compound	symmetry	functional	N(E_F) [per eV per atom]
Y8CoIr2	C2/m	r²SCAN	0.87